r²SCAN+U predicts that MnPd2O6 in Pm has a conventional cell volume of 196.9 Å³ and a number of formula units Z of 2.
r²SCAN+rVV10 predicts that C17H19IrOS in P-1 has a conventional cell volume of 725.4 Å³ and a number of atoms in the cell of 78.
GGA-PBE predicts that MgP2W2O10 in P1 has a conventional cell volume of 192.3 Å³ and a number of formula units Z of 1.
r²SCAN predicts that CaHgZnSi2 in I-4m2 has a conventional cell volume (Z = 2) of 198.2 Å³.